Simulation summary

Crystal  Symmetry  Theory  Remark  Result
orthorhombic dicalcium germanide  -  r2SCAN  -  total magnetic moment 0.00 μB per formula unit
rhombohedral intermetallic Li₁₂Cd₃Al₃Sn₂  R3m, no. 160  r2SCAN  -  magnetic moment per formula unit 0.00 μB
tetragonal intermetallic La₄₇RuAl₁₆  I4/mmm, no. 139  PBEsol  -  magnetic moment 0.00 μB per formula unit
rhombohedral intermetallic MgSmPd₄In₂  R-3m, no. 166  LDA (VWN)  another spin order may be lower  net magnetic moment 5.68 μB per formula unit
BaYb2CuO5  Pnma  RPBE  -  magnetic moment 1.00 μB/formula unit
tetragonal lithium magnesium indium telluride (LiMg₂InTe₄)  I-42m, no. 121  HSE06+D3  -  total magnetic moment 0.00 μB/formula unit
orthorhombic intermetallic MnCu₅Zn₆  Immm, no. 71  r2SCAN  -  magnetic moment 3.90 μB/formula unit
ScAlO3 perovskite  Pnma  r2SCAN+rVV10  -  net magnetic moment 0.00 μB/formula unit
monoclinic magnesium zinc indium sulfide (Mg₃ZnIn₈S₁₆)  P2/m, no. 10  r2SCAN  -  magnetic moment 0.00 μB/formula unit
monoclinic intermetallic Fe₆Ga₅  C2/m, no. 12  r2SCAN  -  total spin moment 14.85 μB per formula unit
rhombohedral iron platinum oxide (FePtO₃)  R-3, no. 148  HSE06  not the ground state  magnetic moment 0.00 μB per formula unit
orthorhombic lanthanum lutetium telluride (LaLuTe₃)  Cmcm, no. 63  BEEF-vdW  -  net magnetic moment 0.00 μB per formula unit
orthorhombic CoSr₂O₃H  Immm, no. 71  r2SCAN+rVV10  another spin order may be lower  net magnetic moment 1.52 μB per formula unit
In2Se2S  I41md  r2SCAN+rVV10  -  magnetic moment 0.00 μB per formula unit
AgFe2IO6  R3  HSE06  -  total magnetic moment 0.00 μB per formula unit
tetragonal MnLi₂BN₄  I-4, no. 82  PBE  -  total spin moment per formula unit 0.00 μB
monoclinic copper iron chloride (CuFeCl₆)  P2/c, no. 13  r2SCAN+rVV10  -  net magnetisation per formula unit 5.00 Bohr magnetons
Fe3Rh7  Cmmm  r2SCAN  -  magnetic moment 3.74 μB/formula unit
LiTl4F5  I4/m  r2SCAN  -  total magnetic moment 0.00 μB per formula unit
tetragonal titanium chromium boride (Ti₂CrB₂)  P4/mbm, no. 127  r2SCAN  -  total spin moment 0.00 μB/formula unit
monoclinic palladium vanadium fluoride (PdVF₆)  P2/m, no. 10  r2SCAN+U  -  total magnetic moment 0.00 μB per formula unit
orthorhombic CaBr₂O₄  Fddd, no. 70  r2SCAN  -  magnetic moment per formula unit 0.00 μB
LiInNpCl6  P-31c  r2SCAN+rVV10  -  magnetic moment 3.00 μB per formula unit
hexagonal intermetallic HoCuPb  P6₃mc, no. 186  r2SCAN  4f moments left out  magnetic moment 0.00 μB/formula unit